r2SCAN+rVV10 gives monoclinic Fe3Ni3Sb4 in P2/m, #10 a total density of states (TDOS) at E_F of 0.50 per eV per atom.